| crystal | space group | method | result |
|---|---|---|---|
| calcite-type GaBO3 | R-3c | DFT (r2SCAN) | unit-cell volume (hexagonal axes, Z = 6) 257.7 Å³; volume per atom 8.590 Å³ |
| Cr2CoO4 spinel | - | revTPSS | unit-cell volume 576.8 Å³; number of atoms in the cell 56 |
| orthorhombic ordered Mg0.5Hg0.5O | Pmmn | BEEF-vdW | unit cell volume (8 atoms) 105.3 Å³ |
| cubic Al2RhLi | Fm-3m | DFT-LDA | unit cell volume (16 atoms) 209.9 Å³; volume per atom 13.12 Å³ |
| LaPdInGa2 | Imm2 | DFT (r2SCAN) | unit-cell volume 216.6 Å³; number of atoms in the cell 10; volume per atom 21.66 Å³ |
| rhombohedral Cu2Bi2Se5 | R-3m | HSE06+D3 | cell volume (hexagonal axes) 1290 Å³; number of formula units Z 6; volume per atom 23.89 Å³ |
| cubic CdLa3Cl3 | Pm-3m | r2SCAN+rVV10 | unit cell volume 222.0 Å³; number of atoms in the cell 7 |
| tetragonal SnHf2 | I4/mmm | PET-OMAD-S (machine-learned potential) | unit-cell volume (Z = 2) 127.6 Å³ |